DFT results

At the HSE06 level, NiPd₆Au₂ (space group No. 69) shows a computed band gap of 0.0 eV. According to r2SCAN+rVV10, CaY₆Te₈ (space group No. 225) has a computed band gap of 0.0 eV. According to r2SCAN, Cs₂Sb₃O₈ (space group No. 12) has a computed band gap of 0.0 eV. At the HSE06 level, ordered Ba₁.₅Sr₁.₅Ag₂Te₇ (space group No. 147) shows a computed band gap of 1.0 eV.